## Li2CuGaP2 (I-42d)
r2SCAN meta-GGA results
cell volume (24 atoms): 357.1 Å³
volume per atom: 14.88 Å³

## GePtO4 (I41md)
DFT (PBEsol) results
conventional cell volume (24 atoms): 243.5 Å³
volume per atom: 10.15 Å³